First-principles data

Crystal & Space group & System & Theory & Remark & Result \\
\hline
ZnMgSe$_2$ & Cmmm & 1:1 superlattice & hybrid DFT (HSE06) & - & density 3.968 g/cm³; mean distance to the nearest neighbour 2.492 Å; lattice constant a 9.890 Å; lattice constant b 10.12 Å; lattice constant c 4.143 Å; mean distance from Mg to its 4 nearest neighbours 2.567 Å \\
P$_2$O & Cmce & - & rev-vdW-DF2 & - & density 2.45 g/cm³; energy above competing phases 466 meV/atom; states at Fermi level 0.19 per eV per atom \\
amorphous Si30Al29Ge23B18 oxide & - & - & r2SCAN+rVV10 & a learned potential made the glass & density 2.749 g/cm³; Young's modulus 67.320 GPa; mean coordination of the cations 3.936; mean bond length 1.664 Å; formation energy -2.616 eV/atom \\
Au$_2$RbPTe$_4$ & I222 & - & hybrid DFT (HSE06) & - & density 5.766 g/cm³; mean distance to the nearest neighbour 2.679 Å; lattice constant a 6.926 Å; lattice constant b 8.934 Å; lattice constant c 9.502 Å; mean distance from the Te site to its 2 nearest neighbours 2.533 Å \\
Sn$_2$CdCaO$_6$ & Imm2 & - & DFT (r2SCAN) & - & density 6.510 g/cm³; mean distance to the nearest neighbour 2.093 Å; lattice constant a 5.661 Å; lattice constant b 7.900 Å; lattice constant c 5.543 Å; mean distance from the Cd site to its 5 nearest neighbours 2.333 Å \\
CaC$_2$As$_2$ & P$\bar{1}$ & - & DFT (r2SCAN) & - & density 3.98 g/cm³; energy above competing phases 65 meV/atom; cohesive energy 5.07 eV/atom; states at Fermi level 0.11 per eV per atom \\
WInO$_4$ & Pmn2$_1$ & - & DFT (r2SCAN) & - & density 5.88 g/cm³; cohesive energy 5.66 eV/atom \\
TiIr & P4/mmm & - & DFT (r2SCAN) & - & density 13.41 g/cm³; energy above competing phases 24 meV/atom; cohesive energy 6.84 eV/atom; states at Fermi level 0.93 per eV per atom \\